Computed values

We ran r2SCAN on LiSr3IrO6 (space group C2/c) and found that its elastic modulus c44 is 57.3 GPa, its elastic modulus c55 is 62.4 GPa, its elastic modulus c66 is 48.2 GPa, its elastic modulus c15 is 6.3 GPa, its elastic modulus c25 is -14.6 GPa and its elastic modulus c35 is -8.9 GPa.
We ran r2SCAN on V3Ga2N (space group P4_132) and found that its unscreened plasma energy of the conduction electrons is 1.30 eV, its lowest bulk plasmon energy is 18.29 eV, its absorptance averaged over the solar spectrum in the opaque limit is 43 %, its daylight transmittance of a 10 nm film is 25 % and its average interband ε₂ between 800 and 2500 nm is 50.
We ran r2SCAN on cubic perovskite strontium metasilicate (-2.4% uniaxial strain parallel to [110]) (remark: without LO-TO splitting) and found that its maximum zone-center phonon frequency (no LO-TO splitting) is 687 cm⁻¹.
When the gallium monoxide (101) surface (space group I4/mmm) is calculated with r2SCAN, the surface ionization potential (IP) is 5.37 eV.
We ran a dielectric-dependent hybrid + spin-orbit coupling on the Sr0.5Pb0.5TiO3/La0.5Y0.5Al0.75Sc0.25O3 heterojunction, strained to SrTiO3 (001) and found that its valence band offset Ev(Sr0.5Pb0.5TiO3) − Ev(La0.5Y0.5Al0.75Sc0.25O3) is 1.276 eV, its calculated energy gap of Sr0.5Pb0.5TiO3 is 2.535 eV and its calculated energy gap of La0.5Y0.5Al0.75Sc0.25O3 is 6.891 eV.
When strontium triarsenide (space group C2/m) is calculated with r2SCAN+rVV10, the root-mean-square displacement of Sr along one axis at 0 K is 0.045 Å and the root-mean-square displacement of As along one axis at 0 K is 0.044 Å.
When t-HfO2(100)/BaMg2P2(10-11) is calculated with r2SCAN+rVV10 with HSE06 band edges, the valence band offset Ev(HfO2) − Ev(BaMg2P2) is -3.41 eV and the conduction band offset Ec(HfO2) − Ec(BaMg2P2) is 1.14 eV.
We ran r2SCAN on NdFeSi (space group P4/nmm) and found that its Nd 5d partial density of states at the Fermi level per eV per Nd atom is 0.91, its Fe 3d partial density of states at the Fermi level per eV per Fe atom is 0.81 and its Si 3p partial density of states at the Fermi level per eV per Si atom is 0.12.
We ran r2SCAN+rVV10 on WO2IBr (space group Cc) and found that its electric field gradient Vzz at W is 40.0 ×10²¹ V/m², its quadrupole asymmetry parameter for tungsten is 0.77, its electric field gradient Vzz at I is 27.7 ×10²¹ V/m², its quadrupole asymmetry parameter for iodine is 0.80, its modulus of the iodine nuclear quadrupole coupling e²Qq/h is 461 MHz and its highest ν_NQR(I) is 126 MHz.
When Ca2PdGa7 (space group P-4m2) is calculated with r2SCAN, the lightness (L*) is 81, the a* (CIELAB colour) is 0.00, the color parameter b* is -2 and the C*ab is 2.
When the (001) surface of Dy4Mg3Co2 (space group P2/m) is calculated with r2SCAN, the γ_surf is 0.89 J/m2.
We ran r2SCAN on the 193Ir Mössbauer spectrum of Ni8IrS8 (space group Fm-3m) and found that its iridium isomer shift referenced to metallic iridium is -1.04 mm/s and its Mössbauer quadrupole splitting of iridium is 0.00 mm/s.